Calculated properties

compound  space group  theory  result
tetragonal Cu4Zn3Ga2  P4/mmm  r2SCAN+rVV10  weighted surface energy γ̄ (Wulff shape) 1.44 J/m2; surface area fraction of the dominant form on the equilibrium crystal shape 38 %; degree of flatness of the equilibrium particle shape 1.065; elongation of the crystal's equilibrium form 1; Wulff shape sphericity Ψ 0.93; formation energy at a particle size of 5 nm 0.050 eV/atom
rhombohedral CeTaNb2C4  R-3m  DFT-r2SCAN  weighted surface energy γ̄ (Wulff shape) 1.42 J/m2; degree of flatness of the equilibrium particle shape 1; elongation of the crystal's equilibrium form 1.05; Wulff shape sphericity Ψ 0.82; formation energy at a particle size of 5 nm -0.415 eV/atom